Computed values

| compound | space group | functional | mean Bader charge (Ac) [e] | mean Bader charge (W) [e] | mean Bader charge (O) [e] |
|---|---|---|---|---|---|
| Ac3WO7 | Cmcm | r2SCAN+U | 2.27 | 2.87 | -1.38 |